Calculated properties

compound, symmetry, case, method, remark, result
Cs2ScGaSe4, Fddd, -, r²SCAN+rVV10, -, n(Cs 5p) per atom summed over filled states 6.0; band center ε_5p − E_VBM of occupied Cs states -7.94 eV; n(Sc 3d) per atom summed over filled states 1.7; n(Ga 4s) per atom summed over filled states 1.0; band center ε_4s − E_VBM of occupied Ga states -6.90 eV; n(Ga 4p) per atom summed over filled states 1.8
RbPrIn2Br6, R3, -, r²SCAN+rVV10, -, electron mass m* in the basal (ab) plane 2.1 mₑ; m_e* along c 2.0 mₑ
"Pm-3m BaZrO3(100), distorted by relaxation, on Fm-3m Pt(100)", -, -, r²SCAN+rVV10, this method missed its lab check, total (electronic + ionic) dielectric constant of the film's bulk phase along the interface normal 50.1; high-frequency relative permittivity ε_∞ of the film's bulk crystal along the interface normal 4.51
VO2, Cc, -, r²SCAN+U, -, depth of the other spin channel's band edge below the valence band maximum 1.68 eV; energy separation between the spin-up and spin-down conduction band minima 0.87 eV
Ca2RuCu3Ga4, P-4m2, -, DFT (r2SCAN), -, mean Bader basin volume V_Bader of Ca 13.6 Å3; mean Bader basin volume V_Bader of Ru 21.5 Å3; mean Bader basin volume V_Bader of Cu 17.4 Å3; mean Bader basin volume V_Bader of Ga 18.2 Å3
Zn2AsI, I-42d, -, DFT (r2SCAN), -, LTC in the direction of easiest heat flow at 300 K from the phonon Boltzmann equation at the r2SCAN level 0.98 W/m-K
Zr2CuSb, P21/m, -, DFT (r2SCAN), -, interband imaginary permittivity ε″ at 0.5 eV 40; interband imaginary permittivity ε″ at 0.75 eV 28; interband imaginary permittivity ε″ at 1 eV 19; interband imaginary permittivity ε″ at 1.25 eV 16; interband imaginary permittivity ε″ at 1.5 eV 13; interband imaginary permittivity ε″ at 2 eV 16
La2Ni2SiAs, P-6m2, -, DFT-PBEsol, -, compression modulus 104 GPa
Re2Be, I4/mcm, -, revTPSS, -, theoretical density 17.72 g cm⁻³; density of states at the Fermi level 0.44 per eV per atom
monoclinic HfZrO4(10-2)/cubic Pt(111), -, -, r²SCAN+rVV10, this method missed its lab check, total (electronic + ionic) dielectric constant of the film's bulk phase along the interface normal 20.7; high-frequency relative permittivity ε_∞ of the film's bulk crystal along the interface normal 4.86
SrGa2Te4, I422, -, r²SCAN with spin–orbit coupling, "The undoped crystal's own electrons and holes change the coefficient by 10 μV/K or more up to 10¹⁸ per cm³ at 600 K and up to 10¹⁹ at 900 K, and the second set's often at heavier doping and lower temperature too. Those values, of which some even have their sign reversed, hang on the gap, and on giving electrons and holes the same relaxation time. r2SCAN usually makes a gap too narrow. HSE06 gives these bands a gap of 0.71 eV", σ_aa/τ at zero doping and T = 300 K 0.00043 ×10¹⁸ per Ω m s; σ_aa/τ at zero doping and T = 600 K 0.062 ×10¹⁸ per Ω m s; σ_aa/τ at zero doping and T = 900 K 0.43 ×10¹⁸ per Ω m s; c-axis electrical conductivity per relaxation time σ/τ of the undoped material at 300 K 0.00082 ×10¹⁸ per Ω m s; c-axis electrical conductivity per relaxation time σ/τ of the undoped material at 600 K 0.096 ×10¹⁸ per Ω m s; c-axis electrical conductivity per relaxation time σ/τ of the undoped material at 900 K 0.60 ×10¹⁸ per Ω m s
HfTiTe4, P2/m, -, r²SCAN+rVV10, -, elastic tensor component C11 80.3 GPa; elastic tensor component C12 17.5 GPa; elastic tensor component C13 13.1 GPa; elastic tensor component C22 81.8 GPa; elastic tensor component C23 12.9 GPa; elastic tensor component C33 33.0 GPa
RbKPdAs, Ama2, -, r²SCAN+rVV10, -, maximum ρλ over the transport axes 956 ×10⁻¹⁶ Ω m²; transport spin polarization -29 %
Sr3SiO, Imma, p-type transport, r²SCAN with spin–orbit coupling, "The undoped crystal's own electrons and holes change the coefficient by 10 μV/K or more up to 10¹⁸ per cm³ at 600 K and up to 10¹⁹ at 900 K, and the second set's often at heavier doping and lower temperature too. Those values hang on the gap, and on giving electrons and holes the same relaxation time. r2SCAN usually makes a gap too narrow. HSE06 gives these bands a gap of 0.58 eV", peak relaxation-time-normalized power factor at 300 K with S at least 100 μV K⁻¹ in absolute value 7.1 ×10¹⁰ W/(m K² s)
Sm2BiO2, I4/mmm, -, BEEF-vdW, -, calculated VBM–CBM gap 0.00 eV
Hf3MnIr2, P4/mmm, "(110) surface, 6.9 Å film", hybrid DFT (HSE06), -, DOS near E_F (about ±0.2 eV) 0.353 states/eV per atom; spin polarization ratio near the Fermi energy -1.05 %; largest local magnetic moment (spin contribution) 4.344 Bohr magnetons
ScPtGaGe, C2/m, -, DFT (r2SCAN), -, Sc 3d partial density of states at the Fermi level per eV per Sc atom 0.68; Pt 5d partial density of states at the Fermi level per eV per Pt atom 0.27; Ga 4s partial density of states at the Fermi level per eV per Ga atom 0.092; Ga 4p partial density of states at the Fermi level per eV per Ga atom 0.22; Ge 4s partial density of states at the Fermi level per eV per Ge atom 0.087; Ge 4p partial density of states at the Fermi level per eV per Ge atom 0.17
Ba2AlTaO6, Fm-3m, -, DFT (r2SCAN), -, vibrational free energy at 50 K 62 meV/atom; vibrational free energy at 100 K 60 meV/atom; vibrational free energy at 200 K 51 meV/atom; vibrational free energy at 298 K 34 meV/atom; vibrational free energy at 600 K -55 meV/atom; vibrational free energy at 1000 K -229 meV/atom
Ba4Si2Te5Se3, P1, -, r²SCAN+rVV10 and r²SCAN, -, Fröhlich polaron coupling constant for holes 2.13; polaronic binding energy of a hole 34 meV; hole effective mass including the polaron correction 1.0 mₑ; average ħω_LO 15 meV
Fe2ScSnO6, P1, -, r²SCAN+U, -, density of states effective mass for electrons 2.6 mₑ; effective density of states in the conduction band at 300 K 1.1e+20 per cm³; energy distance to the next-lowest conduction band with the same spin orientation 0.22 eV; energy separation to the opposite-spin conduction band minimum 1.22 eV; hole effective mass 19 mₑ; density of states effective mass of holes 14 mₑ
(100) Ba2ZnS3 surface, Pnma, "top layer Ba, then S and S", r²SCAN+rVV10, -, offset of occupied surface levels above the VB edge 0.25 eV; E_CBM − E_SS (lowest unoccupied surface state) 0.21 eV; average surface stress (f_xx + f_yy)/2 (positive in tension) 0.3 N/m
Fe2MnGa, Fm-3m, -, r²SCAN+D3, in its own antiferromagnetic order, magnetic moment per atom 0.00 μB per atom
(100) Sc5IrIn4 surface, P4/mmm, "top layer 2 Sc (out of 5 Sc), then 4 In (out of IrIn4) and 5 Sc and, on the other side, top layer Ir (out of IrIn4), then 3 Sc (out of 5 Sc) and IrIn4", DFT (r2SCAN), -, γ_avg 1.48 J m⁻²; average tensile surface stress (τ_11 + τ_22)/2 0.6 N/m
Cs2B4O5(OH)4·H2O, P-1, -, r²SCAN shifted to the HSE06 gap, -, refractive index at 589 nm in a direction 49° from the a axis 1.53; refractive index at 30° from [001] at a wavelength of 589 nm 1.54; refractive index at 589 nm in a direction 47° from the a axis 1.57
Al2SeS2, I41md, -, r²SCAN+rVV10, -, ab-plane hole mass 2.1 mₑ; effective hole mass along the crystallographic c axis 9.8 mₑ
C7H7N5O2S, P-1, -, r²SCAN+rVV10, -, Pugh's ductility index (B/G) 1.85; compressional wave velocity 3.64 km/s; v_t 2.04 km/s; average acoustic velocity 2.27 km/s; T_D 311 K; minimal lattice thermal conductivity (k_min) 0.91 W/m-K
Zr3SeS2, R32, -, DFT-PBEsol, -, Voigt–Reuss–Hill shear modulus 88.88 GPa; Young's modulus E in the Hill approximation 221.4 GPa; largest normal-mode wavenumber at the simulation cell's Brillouin-zone center 320.6 cm-1; ΔE_mix vs. P-6m2 ZrS and P-6m2 ZrSe 20.62 meV/atom; polycrystalline Poisson's ratio ν (Hill average) 0.245; longitudinal acoustic velocity (polycrystalline average) 6.413 km/s
InZrF5, C2/c, -, DFT (r2SCAN), -, distance to the convex hull 75 meV/atom; energy of cohesion 5.14 eV per atom; theoretical density 3.88 g cm⁻³
La3FeInS7, P63, -, r²SCAN and HSE06, -, low-frequency dielectric constant 17.6
NaAg2CrBr6, R3, -, r²SCAN+U+rVV10, -, mean Bader basin volume V_Bader of Na 9.3 Å3; mean Bader basin volume V_Bader of Ag 20.9 Å3; mean Bader basin volume V_Bader of Cr 10.3 Å3; mean Bader basin volume V_Bader of Br 33.1 Å3
GaSiSe3, P-31m, -, r²SCAN+rVV10, -, shear elastic modulus 19.4 GPa; modulus of elasticity 49.5 GPa; Poisson's ratio (μ) 0.27; theoretical density 4.82 g cm⁻³; incompressibility K 27.5 GPa; Ranganathan–Ostoja-Starzewski anisotropy index 6.4
ScFe4Zn8, I4/mmm, -, DFT (r2SCAN), -, lightness (L*) 79; a* (CIELAB colour) -1; color parameter b* -2; CIELAB chroma C* 2